When the Nb_Hf defect in K₂HfH₆ (potassium hafnium hydride) (space group P-62m) is calculated with r²SCAN with HSE06 band edges, the zero phonon line (hole capture at charge 0) is 3.79 eV, the relaxation energy (hole capture at charge 0) is 0.46 eV, the mean phonon energy (hole capture at charge 0) is 141 meV, the classical barrier to nonradiative capture (hole capture at charge 0) is 6.03 eV, the emission peak if radiative (hole capture at charge 0) is 3.33 eV and the emission width at 300 K (hole capture at charge 0) is 0.60 eV. We ran r²SCAN on Ag₅SbSe₅ (space group C2/m) and found that its formation energy is -0.11 eV/atom. When Cr₃Zn₂N (chromium zinc nitride) (space group P4₁32) is calculated with HSE06, the computed band gap is 0.00 eV. When the a-Zr₀.₆Ba₀.₄O₁.₆/4H-SiC interface is calculated with dielectric-dependent PBE0 (remark: a learned potential made the glass), the computed insulator gap is 5.765 eV. We ran rMS-RPBEl on YAuOSe (space group Cmme) and found that its hole mass (harmonic mean over directions) is 0.258 m_e. When AgCrTiS₄ (silver chromium titanium sulfide) (space group P2/m) is calculated with r²SCAN, the bulk modulus is 63 GPa. When LaRh2Ga2 (space group P4/nmm) is calculated with PBEsol (remark: without LO-TO splitting), the highest zone-center phonon is 250 cm-1. When Ti₂TaS₆ (titanium tantalum sulfide) (space group P-31m) is calculated with r²SCAN+rVV10, the width of hyperbolic range is 0.30 eV and the mean interband ε2 from 800 to 2500 nm is 5.4. When La2CrAl3 (space group R-3m) is calculated with r²SCAN with spin–orbit coupling, the orbital moments (spins along c, Cr) is -0.037 μB and the orbital moments (spins along a, Cr) is -0.026 μB. When LuTaSe₄ (lutetium tantalum selenide) (space group P2/c) is calculated with BEEF-vdW, the elastic Debye temperature is 176.9 K. When the Hᵢ defect in ZnIn₂SnP₄ (zinc indium tin phosphide) (space group I-42m) (in the growth regime where the defect forms most readily) is calculated with r²SCAN with HSE06 band edges, the formation energy with Fermi level in mid gap is 1.37 eV. When SrIn(PO₄)₂ (space group C2/m) is calculated with r²SCAN, the elastic constant (C44) is 44.0 GPa, the elastic constant (C55) is 35.9 GPa, the elastic constant (C66) is 22.8 GPa, the elastic constant (C15) is -19.6 GPa, the elastic constant (C25) is -13.4 GPa and the elastic constant (C35) is -6.2 GPa. We ran rMS-RPBEl on the (100) face of Cs₂SnBrI₃ (space group Immm) (8.6 Å slab) and found that its surface ionization energy is 4.40 eV. We ran HSE06 on the V_N defect in BN (space group P6₃/mmc) (remark: The perfect crystal gains by a distortion that a defect or a carrier set off in another calculation, so it is probably unstable at 0 K, and these numbers are for the undistorted form; From another starting structure this defect rearranged the whole cell, so a lower form exists, its energies are upper limits, and its levels may be wrong) and found that its transition level above valence band (+1/0) is 2.93 eV, its transition level below conduction band (+1/0) is 1.84 eV, its transition level above valence band (0/-1) is 4.01 eV and its transition level below conduction band (0/-1) is 0.76 eV. When intermetallic MgLaAgGa₂ (space group I-4m2) is calculated with PBEsol, the computed band gap is 0.00 eV. We ran r²SCAN on intermetallic Sr₃Zn₉In₂ (space group Immm) and found that its mean Bader charge (Sr) is 1.32 e, its mean Bader charge (Zn) is -0.39 e and its mean Bader charge (In) is -0.21 e.